Computed values

Calculations on NaAg3Bi2O6 (C2/c) with DD-r²SCANH with spin-orbit coupling yield an energy by which the lowest direct gap exceeds the band gap with the DD-r2SCANH functional of 0.09 eV.